Computed values

compound, space group, theory, remark, result
Ba2Ag4Sn3Ge, Amm2, DFT (PBEsol), -, conventional cell volume 499.8 Å³; number of formula units Z 2
Cs2ZrO3, Cmcm, hybrid DFT (HSE06), -, conventional cell volume 524.6 Å³; number of formula units Z 4
body-centered cubic Ag, -, DFT (r2SCAN), doubtful, unit cell volume 34.98 Å³; number of atoms in the cell 2; volume per atom 17.49 Å³
AlN, P-6m2, PBE+D3, -, cell volume V 17.72 Å³; number of atoms in the cell 2
V4FeS8, F-43m, DFT (PBEsol), -, unit cell volume (52 atoms) 845.7 Å³
delafossite AgInO2, R-3m, DFT (r2SCAN), -, "volume of the conventional unit cell (hexagonal axes, 12 atoms) 177.7 Å³"
Ga3AlSb4, P-43m, DFT (r2SCAN), -, unit-cell volume 232.4 Å³; number of atoms in the cell 8
NbRuB, Pmma, DFT (r2SCAN), -, unit-cell volume 218.9 Å³; number of formula units Z 6
α-MgCl2, -, PBE+D3(BJ), -, "cell volume (hexagonal axes, Z = 3) 197.8 Å³"
MoWO3, R3c, DFT (PBEsol), -, conventional cell volume (hexagonal axes) 313.0 Å³; number of formula units Z 6
KNaGa2Cl8, R-3, r²SCAN+rVV10, -, "unit cell volume (hexagonal axes, 36 atoms) 939.2 Å³"
YNiAl2, Cmcm, hybrid DFT (HSE06), -, unit cell volume 283.1 Å³; number of atoms in the cell 16
Si2STeSe2, Cm, PET-MAD-S 1.6+D3(BJ) (machine-learned potential), -, unit cell volume (12 atoms) 353.2 Å³; volume per atom 29.43 Å³
CsCd4Bi3, P4/mmm, DFT (r2SCAN), doubtful, unit cell volume (8 atoms) 274.4 Å³; volume per atom 34.30 Å³
BaI2, P-62m, r²SCAN+rVV10, -, unit-cell volume 373.0 Å³; number of atoms in the cell 9
Hg2SiSe4, I-4, DFT (r2SCAN), -, conventional cell volume (14 atoms) 372.1 Å³